Calculated properties

compound & symmetry & functional & result \\
\hline
GaNb$_3$P$_6$O$_{24}$ & R3 & r2SCAN shifted to the HSE06 gap & n$_∞$ 1.78; high-frequency dielectric constant 3.16; real refractive index (589 nm) 1.82; long-wavelength birefringence 0.014; double refraction for 589 nm light 0.016; Abbe number 25 \\
Ta$_3$S$_2$ & I4/mmm & r2SCAN+rVV10 & hyperbolic bandwidth 0.00 eV; average interband ε₂ between 800 and 2500 nm 36 \\